Computed values

r2SCAN+rVV10 predicts that TlAg₂TcBr₈ (space group P1̄) has a minimum technetium–bromine bond distance d_min of 2.50 Å, a minimum silver–bromine bond distance d_min of 2.61 Å and a minimum thallium–bromine bond distance d_min of 2.89 Å. DFT-r2SCAN predicts that Nb₅Ir₄Au (space group P4/mmm) has a minimum niobium–iridium bond distance d_min of 2.77 Å and a nearest-neighbour Au–Au distance of 2.86 Å. DFT-r2SCAN predicts that Ni₅Pt₂Sb (space group Fmmm) has a minimum nickel–platinum bond distance d_min of 2.59 Å, a nearest-neighbour Ni–Ni distance of 2.60 Å and a minimum nickel–antimony bond distance d_min of 2.60 Å. r2SCAN+rVV10 predicts that ordered Sr₀.₅Ca₁.₅PbTe₃ (space group C2/m) has a minimum calcium–tellurium bond distance d_min of 3.16 Å, a minimum lead–tellurium bond distance d_min of 3.26 Å and a minimum strontium–tellurium bond distance d_min of 3.29 Å. r2SCAN+rVV10 gives C₂₀H₁₂ClO₂PS (space group P1̄) a minimum carbon–hydrogen bond distance d_min of 1.08 Å, a minimum carbon–oxygen bond distance d_min of 1.36 Å, a nearest-neighbour C–C distance of 1.37 Å, a minimum phosphorus–oxygen bond distance d_min of 1.65 Å, a minimum carbon–sulfur bond distance d_min of 1.77 Å and a minimum phosphorus–chlorine bond distance d_min of 2.14 Å. DFT-r2SCAN gives Sr₃Ca₄Mg (space group P4/mmm) a minimum calcium–magnesium bond distance d_min of 3.47 Å and a minimum strontium–calcium bond distance d_min of 4.11 Å. DFT-r2SCAN gives Th2Ru2Pb (space group Cmmm) a minimum ruthenium–lead bond distance d_min of 2.80 Å and a minimum thorium–ruthenium bond distance d_min of 2.80 Å. DFT-r2SCAN gives BaRhAgGe (space group P4/nmm) a minimum rhodium–germanium bond distance d_min of 2.43 Å, a nearest-neighbour Ag–Ag distance of 2.91 Å and a minimum barium–germanium bond distance d_min of 3.39 Å. r2SCAN+U+rVV10 predicts that RbCaTiCl6 (space group C2/c) has a minimum titanium–chlorine bond distance d_min of 2.43 Å, a minimum calcium–chlorine bond distance d_min of 2.71 Å and a minimum rubidium–chlorine bond distance d_min of 3.22 Å. DFT-r2SCAN predicts that K₃AgCu₂F₉ (space group P3̄m1) has a minimum copper–fluorine bond distance d_min of 1.93 Å, a minimum silver–fluorine bond distance d_min of 2.25 Å and a minimum potassium–fluorine bond distance d_min of 2.85 Å. DFT-r2SCAN predicts that ZrTa₂B₆ (space group P6/mmm) has a nearest-neighbour B–B distance of 1.77 Å, a minimum tantalum–boron bond distance d_min of 2.46 Å and a minimum zirconium–boron bond distance d_min of 2.48 Å. DFT-r2SCAN predicts that CuAl₂AsSe₂ (space group I4̄m2) has a minimum copper–selenium bond distance d_min of 2.41 Å, a minimum aluminum–selenium bond distance d_min of 2.43 Å and a minimum aluminum–arsenic bond distance d_min of 2.44 Å. DFT-r2SCAN predicts that CaCu2GeS4 (space group I-42m) has a minimum germanium–sulfur bond distance d_min of 2.22 Å, a minimum copper–sulfur bond distance d_min of 2.34 Å and a minimum calcium–sulfur bond distance d_min of 2.74 Å. DFT-r2SCAN gives Mn₂Co₂NiRhGa₂ (space group P4̄m2) a minimum manganese–cobalt bond distance d_min of 2.49 Å, a minimum manganese–nickel bond distance d_min of 2.49 Å, a minimum cobalt–gallium bond distance d_min of 2.50 Å and a minimum rhodium–gallium bond distance d_min of 2.54 Å. DFT-r2SCAN predicts that NaPrCu₂F₈ (space group I422) has a minimum copper–fluorine bond distance d_min of 1.89 Å, a minimum praseodymium–fluorine bond distance d_min of 2.39 Å and a minimum sodium–fluorine bond distance d_min of 2.42 Å. DFT-r2SCAN predicts that CaAu₂GaAl (space group I4̄m2) has a minimum gold–aluminum bond distance d_min of 2.58 Å, a minimum gold–gallium bond distance d_min of 2.58 Å and a minimum calcium–gold bond distance d_min of 3.27 Å. DFT-r2SCAN gives Pd₄CuAu (space group P4/mmm) a minimum palladium–copper bond distance d_min of 2.60 Å, a nearest-neighbour Au–Au distance of 2.78 Å and a nearest-neighbour Pd–Pd distance of 2.78 Å. DFT-r2SCAN gives Pd4ZnAl3 (space group R-3m) a minimum palladium–aluminum bond distance d_min of 2.61 Å and a minimum palladium–zinc bond distance d_min of 2.65 Å. r2SCAN+rVV10 gives NaCaBr₂Cl (space group Cmcm) a minimum calcium–chlorine bond distance d_min of 2.74 Å, a minimum sodium–chlorine bond distance d_min of 2.81 Å and a minimum calcium–bromine bond distance d_min of 2.87 Å. DFT-r2SCAN gives Hf₃Cu₄Ga₄ (space group Immm) a minimum copper–gallium bond distance d_min of 2.40 Å, a minimum hafnium–gallium bond distance d_min of 2.79 Å and a minimum hafnium–copper bond distance d_min of 2.87 Å. DFT-r2SCAN gives HfTi2Rh5 (space group Pbam) a minimum titanium–rhodium bond distance d_min of 2.54 Å and a minimum hafnium–rhodium bond distance d_min of 2.62 Å. r2SCAN+U gives MgNiCo3O8 (space group R-3m) a minimum cobalt–oxygen bond distance d_min of 1.87 Å, a minimum magnesium–oxygen bond distance d_min of 2.04 Å and a minimum nickel–oxygen bond distance d_min of 2.07 Å. DFT-r2SCAN predicts that Y2InPb3 (space group Cmmm) has a minimum indium–lead bond distance d_min of 3.24 Å, a nearest-neighbour Pb–Pb distance of 3.25 Å and a minimum yttrium–lead bond distance d_min of 3.25 Å. r2SCAN+rVV10 gives C₉H₇ClF₃NO₄S (space group P1̄) a minimum carbon–chlorine bond distance d_min of 1.74 Å.